First-principles data

| formula | space group | system | functional | remark | calculated band-gap energy [eV] |
|---|---|---|---|---|---|
| cesium zinc vanadium chloride CsZnVCl6 | C2 | - | r2SCAN+U+rVV10 | - | 1.59 |
| C5H3N2S2 | P21 | - | HSE06 | - | 1.54 |
| Mg3OSi | Imma | - | HSE06 | doubtful | 0.25 |
| Rh3Sn | I4/mmm | -3% biaxial strain in the (100) plane | HISS | - | 0.00 |